Simulation summary

ZrTe(10-11)/Cu2O(110) by r2SCAN+rVV10 -> shortest film–substrate distance 1.93 Å, interface dipole potential -1.34 eV
ZrRu(100)/TaP(001) by r2SCAN+rVV10 -> shortest film–substrate distance 2.61 Å, ΔΦ (film relative to the substrate) -0.555 eV
Cu3Al(100)/ScVO4(101) by r2SCAN+rVV10 -> shortest film–substrate distance 1.89 Å, interface dipole potential 1.21 eV
Fm-3m Pd(110) on F-43m SiGe(110) by r2SCAN+rVV10 -> shortest film–substrate distance 2.31 Å, interface dipole potential -0.11 eV
P-3m1 HfTe2(0001) on P-3m1 CaZn2P2(0001) by r2SCAN+rVV10 -> shortest film–substrate distance 2.82 Å, interface dipole potential 0.0998 eV
cubic TaN(100)/Mg2NF(001) by r2SCAN+rVV10 -> shortest film–substrate distance 2.13 Å, interface dipole potential 0.928 eV
Er(10-10)/Ba2ZrS4(001), fit 2 by r2SCAN+rVV10 -> shortest film–substrate distance 2.62 Å, interface dipole potential 1.30 eV
Fm-3m Pt(110) on Fddd Ag2SO4(111), fit 4 by r2SCAN+rVV10 -> shortest film–substrate distance 2.16 Å, interface dipole potential 0.122 eV
YB12(110)/LiI(110) by r2SCAN+rVV10 -> shortest film–substrate distance 2.17 Å, interface dipole potential -0.68 eV
ZrB12(111)/V5Si3(101) by r2SCAN+rVV10 -> shortest film–substrate distance 1.99 Å
TaN(10-11) (P-62m)/Na2PtO2(011) by r2SCAN+rVV10 -> shortest film–substrate distance 2.13 Å, interface dipole potential 3.33 eV
Ti5Al2C3(0001)/SnO2(110) by r2SCAN+rVV10 -> shortest film–substrate distance 1.92 Å, interface dipole potential -0.97 eV
TiO2(112) (I4_1/amd)/Cu3VS4(100) by r2SCAN+rVV10 -> shortest film–substrate distance 1.87 Å
LuPd(110)/Ba2HfS4(001) by r2SCAN+rVV10 -> shortest film–substrate distance 2.55 Å, interface dipole potential 1.13 eV
Fm-3m Cu(110) on I-42d CuBSe2(110) by r2SCAN+rVV10 -> shortest film–substrate distance 2.09 Å, interface dipole potential -0.13 eV
Ti3SiC2(0001)/cubic GeTe(111) by r2SCAN+rVV10 -> shortest film–substrate distance 2.73 Å, interface dipole potential 0.52 eV
In(101)/BaWO4(101), fit 3 by r2SCAN+rVV10 -> shortest film–substrate distance 2.42 Å, interface dipole potential 1.58 eV
SiO2(001) (P4_32_12)/hexagonal GaN(11-20) by r2SCAN+rVV10 -> shortest film–substrate distance 1.74 Å
NbPd3(112)/SnO2(100), fit 2 by r2SCAN+rVV10 -> shortest film–substrate distance 1.82 Å, interface dipole potential -1.48 eV
Fe(110)/LaInO3(001), fit 2 by r2SCAN+rVV10 -> shortest film–substrate distance 1.93 Å, interface dipole potential 1.96 eV
tetragonal YSi2(103)/V2MoO8(100) by r2SCAN+rVV10 -> shortest film–substrate distance 1.64 Å, interface dipole potential -2.01 eV
R-3 MgTiO3(0001) on Fd-3m Si(111) by r2SCAN+rVV10 -> shortest film–substrate distance 1.74 Å
PdTe2(0001)/CdGeAs2(110) by r2SCAN+rVV10 -> shortest film–substrate distance 2.62 Å, interface dipole potential 0.207 eV
Pm-3m ScRh3(110) on F-43m ZnS(110) by r2SCAN+rVV10 -> shortest film–substrate distance 2.20 Å, interface dipole potential -0.355 eV